Calculated properties

HSE06 gives BaV(BF4)F6 (space group Pnma) a theoretical energy gap of 4.81 eV. r²SCAN gives Na2HgSnS4 (space group I-4) a mass density of 3.80 g/cm^3, a decomposition energy (negative if stable) of 36 meV/atom and a cohesive energy of the solid of 3.01 eV/atom. r2SCAN+U shifted to the HSE06 gap predicts that Ba2FeSbO6 (space group Fm-3m) has a n∞ of 2.11, a high-frequency dielectric constant ε∞ of 4.46, a n at 589 nm of 2.19, a constringence of 18, a direct absorption edge (α = 1 μm⁻¹) of 3.59 eV and a theoretical blueshift of the absorption onset from the bandgap of 0.24 eV. r²SCAN gives LaSiP3 (space group P21/c) an average vibrational frequency of the lanthanum atoms of 104 cm^-1, an average vibrational frequency of the silicon atoms of 349 cm^-1 and an average vibrational frequency of the phosphorus atoms of 272 cm^-1.